trigonal BiCoTeO₆ [P-31c]
functional: r2SCAN+U
heat capacity at 50 K and constant volume: 27.9 J/(mol K)
heat capacity at 100 K and constant volume: 63.9 J/(mol K)
heat capacity at 200 K and constant volume: 126.0 J/(mol K)
heat capacity at 298 K and constant volume: 164.7 J/(mol K)
heat capacity at 600 K and constant volume: 206.1 J/(mol K)
heat capacity at 1000 K and constant volume: 216.9 J/(mol K)